Simulation summary

Mn7SiO12 (#142) | RPBE | spin contribution to the Mn magnetic moment 3.98 Bohr magnetons
hexagonal holmium manganite (#185) | optB86b-vdW (remark: 4f moments left out) | spin contribution to the Mn magnetic moment 3.04 Bohr magnetons; vs experimental value: ordered moment 3.5 μB (hexagonal YMnO3 type, for Mn, neutron diffraction)